Within r2SCAN, Pd8Si2P (space group C2/m) is found to have an E_above_hull of 16 meV per atom, a crystal binding energy relative to isolated atoms of 4.71 eV/atom, a density of states at the Fermi energy of 0.30 per eV per atom, a γ_bare of 7.7 mJ/(mol K²) and a ρ of 9.87 g/cm3.